| Compound | Space group | Method | Remark | Result |
|---|---|---|---|---|
| Ag2VO2(AsO4) | P-1, No. 2 | r2SCAN+SOC | The undoped crystal's own electrons and holes change the coefficient by 10 μV/K or more up to 10¹⁸ per cm³ at 900 K, and the second set's often at heavier doping and lower temperature too. Those values hang on the gap, and on giving electrons and holes the same relaxation time. r2SCAN usually makes a gap too narrow. HSE06 gives these bands a gap of 2.88 eV; The holes are so heavy that they may hop rather than move in bands, which the calculation assumes | Seebeck coefficient S of the undoped material in its most conductive direction at 900 K -820 μV/K; intrinsic Seebeck coefficient along the second most conductive axis at 900 K 67 μV/K; zero-doping Seebeck coefficient at 900 K in the third most conductive principal direction 346 μV/K |
| ScSeS | P-1, No. 2 | r2SCAN+SOC | - | Seebeck coefficient α at 900 K without doping 38 μV/K |